Calculated properties

Calculations on SnGe2STe2 (#164) with PET-MAD-S 1.6 (machine-learned potential) yield a lowest optical phonon at the zone centre (negative if imaginary) of -115.2 cm⁻¹.
Calculations on Ca3V2O8 (C2/m) with r2SCAN+D3(BJ)-ATM yield a lowest optical phonon at the zone centre (negative if imaginary) of -71.38 cm⁻¹, a mean electronic relative permittivity of 3.721 and a long-wavelength refractive index (mean over directions) of 1.929. Experiment gives Ca3V2O8 (R3c) a refractive index of 1.89 (single crystal).
Calculations on ZnCdSSe (#115) with PBEsol yield a lowest optical phonon at the zone centre (negative if imaginary) of 42.32 cm⁻¹.
Calculations on calcium thioaluminate (#166) with rVV10 yield a lowest optical phonon at the zone centre (negative if imaginary) of 57.54 cm⁻¹.
With PET-MAD-S 1.6 (machine-learned potential), we obtain for Ga8PAs3Sb4 (#160) a lowest optical phonon at the zone centre (negative if imaginary) of 28.02 cm⁻¹, a mean lattice thermal conductivity at 300 K of 16.79 W/(m K), a lattice thermal conductivity across the c axis at 300 K of 19.35 W/(m K), a lattice thermal conductivity along the c axis at 300 K of 11.68 W/(m K) and a mean lattice thermal conductivity at 300 K with a single isotope of each element of 17.10 W/(m K).
With GFN1-xTB (tight binding), we obtain for B4P3Sb (#156) (+1% uniaxial strain along [1-100], other dimensions held) a lowest optical phonon at the zone centre (negative if imaginary) of 89.07 cm⁻¹.
With optB88-vdW, we obtain for PbZrY (#129) a lowest optical phonon at the zone centre (negative if imaginary) of 55.52 cm⁻¹.
Calculations on W2SrSi2C (#123) with SOGGA11 yield a lowest optical phonon at the zone centre (negative if imaginary) of 117.1 cm⁻¹.
Calculations on C49 titanium disilicide (#63) (+4.5% uniaxial strain along [001], other dimensions held) with PET-OMat-S (machine-learned potential) yield a lowest optical phonon at the zone centre (negative if imaginary) of 172.1 cm⁻¹.
Calculations on Na2Rb2SeTe (#99) with LDA yield a lowest optical phonon at the zone centre (negative if imaginary) of 55.23 cm⁻¹.
With PBEsol, we obtain for CdSnF6 (P312) a lowest optical phonon at the zone centre (negative if imaginary) of 80.01 cm⁻¹, a mean electronic relative permittivity of 2.403, a long-wavelength refractive index (mean over directions) of 1.550 and a birefringence (extraordinary less ordinary index) of 0.027.
Calculations on niobium disulfide (#166) with GFN1-xTB (tight binding) yield a lowest optical phonon at the zone centre (negative if imaginary) of 155.0 cm⁻¹.
Calculations on In2PtRhTi2 (#187) with HSE06 yield a lowest optical phonon at the zone centre (negative if imaginary) of 46.47 cm⁻¹.
With PET-MAD-S 1.6 (machine-learned potential), we obtain for Mg5CaP4 (#164) a lowest optical phonon at the zone centre (negative if imaginary) of 89.92 cm⁻¹, a mean lattice thermal conductivity at 300 K of 3.559 W/(m K), a lattice thermal conductivity across the c axis at 300 K of 3.738 W/(m K), a lattice thermal conductivity along the c axis at 300 K of 3.202 W/(m K) and a mean lattice thermal conductivity at 300 K with a single isotope of each element of 3.615 W/(m K).
With r²SCAN, we obtain for ScGaO3 (P63/mmc) a lowest optical phonon at the zone centre (negative if imaginary) of 114.7 cm⁻¹.
Calculations on Ti4N3 (#166) with PET-MAD-S 1.6 (machine-learned potential) yield a lowest optical phonon at the zone centre (negative if imaginary) of 125.3 cm⁻¹.
Calculations on AgTi2 (#139) with LDA yield a lowest optical phonon at the zone centre (negative if imaginary) of 132.0 cm⁻¹.
Calculations on CuKCl2 (#166) (+2% biaxial strain in the (0001) plane, other dimensions held) with PBEsol yield a lowest optical phonon at the zone centre (negative if imaginary) of 78.40 cm⁻¹, a mean electronic relative permittivity of 2.264, a long-wavelength refractive index (mean over directions) of 1.505 and a birefringence (extraordinary less ordinary index) of 0.143.
With LDA, we obtain for chalcopyrite zinc germanium arsenide a lowest optical phonon at the zone centre (negative if imaginary) of 68.69 cm⁻¹.
Calculations on selenium (#148) with rVV10 yield a lowest optical phonon at the zone centre (negative if imaginary) of 79.91 cm⁻¹, a mean lattice thermal conductivity at 300 K of 1.259 W/(m K) and a mean lattice thermal conductivity at 300 K with a single isotope of each element of 1.274 W/(m K). Experiment gives Se (P3121) a thermal conductivity of 2 W/(m K) (298 K).
With PBEsol, we obtain for L12 SnPt3 (#221) (+1% biaxial strain in the (111) plane, other dimensions held) a lowest optical phonon at the zone centre (negative if imaginary) of 82.61 cm⁻¹.
Calculations on BaCaIrAgN (Imma) (+1% biaxial strain in the (001) plane, other dimensions held) with r²SCAN yield a lowest optical phonon at the zone centre (negative if imaginary) of 16.44 cm⁻¹.
With PBEsol, we obtain for CuYSi (#129) a lowest optical phonon at the zone centre (negative if imaginary) of 124.6 cm⁻¹, a resistivity from phonons at 300 K (in the basal plane) of 27.47 μΩ cm, a resistivity from phonons at 300 K (along c) of 64.54 μΩ cm, an electron-phonon coupling constant λ of 0.239 and an electrons' mean free path at 300 K of 6.818 nm.
Calculations on Cd5S3Se2 (I-4m2) (+2% uniaxial strain along [001], other dimensions held) with r²SCAN yield a lowest optical phonon at the zone centre (negative if imaginary) of 37.25 cm⁻¹.
Calculations on Ta3P5 (#63) (+3% biaxial strain in the (010) plane, other dimensions held) with r²SCAN yield a lowest optical phonon at the zone centre (negative if imaginary) of -58.17 cm⁻¹.
With MACE-MPA-0 (machine-learned potential), we obtain for VTaCN (#44) a lowest optical phonon at the zone centre (negative if imaginary) of 126.1 cm⁻¹.
With PBEsol, we obtain for CaYAu2Ge2 (P-3m1) a lowest optical phonon at the zone centre (negative if imaginary) of -61.98 cm⁻¹.
Calculations on AlSr2O3H (#107) (+3% biaxial strain in the (110) plane) with r²SCAN yield a lowest optical phonon at the zone centre (negative if imaginary) of 112.3 cm⁻¹, a mean electronic relative permittivity of 3.492 and a long-wavelength refractive index (mean over directions) of 1.869.
Calculations on Li2GeTe3 (#44) with PBEsol yield a lowest optical phonon at the zone centre (negative if imaginary) of 13.28 cm⁻¹.
Calculations on zircon-type hafnium silicate with PBEsol+SOC yield a lowest optical phonon at the zone centre (negative if imaginary) of 135.6 cm⁻¹.
With PET-OMAD-S (machine-learned potential), we obtain for Au2CuAg (#25) a lowest optical phonon at the zone centre (negative if imaginary) of 52.33 cm⁻¹.
With r²SCAN, we obtain for CsBiS2 (R3m) a lowest optical phonon at the zone centre (negative if imaginary) of 36.54 cm⁻¹.